Computed values

Formula	Space group	Functional	Result
cubic perovskite silver tantalate	-	LDA	unit cell volume 60.06 Å³; number of formula units Z 1
RuPd3Co2	P3m1	PET-OMat-S (machine-learned potential)	unit cell volume (6 atoms) 82.20 Å³; volume per atom 13.70 Å³